Calculated properties

Cu2MnGeS4 [I-42m], +2% biaxial strain in the (001) plane, other dimensions held by SevenNet-0 (machine-learned potential) => strain energy Es 6.934 meV atom⁻¹, mean in-plane normal stress in the tension-positive convention 2.792 GPa